Simulation summary

CsPrS₂ in R3̄m by r2SCAN+rVV10 → square root of the c-axis mean-square displacement (MSD) of Cs at 298 K 0.115 Å, √⟨u_⊥c²⟩ of Cs at 298 K 0.140 Å, square root of the c-axis mean-square displacement (MSD) of Pr at 298 K 0.100 Å, √⟨u_⊥c²⟩ of Pr at 298 K 0.086 Å, square root of the c-axis mean-square displacement (MSD) of S at 298 K 0.100 Å, √⟨u_⊥c²⟩ of S at 298 K 0.099 Å